crystal  space group  functional  remark  result
RbNaIn2Br4  P2/m  LDA (VWN)  doubtful  orientationally averaged effective hole mass (harmonic average) 1.213 mₑ
Y₂GeCl₂  No. 166  HSE06  -  computed minimum direct band gap 1.05 eV
Sc₂NiGe₆  No. 64  r2SCAN  -  shear modulus 70 GPa; elastic modulus (E) 171 GPa
MgIr₄Si₆  No. 121  r2SCAN  -  main component Vzz of the EFG tensor at Mg 2.33 ×10²¹ V/m²; asymmetry parameter η of the Mg EFG tensor 0.00; Mg quadrupolar coupling constant CQ (absolute value) 11.2 MHz; highest pure quadrupole resonance frequency of magnesium 3.36 MHz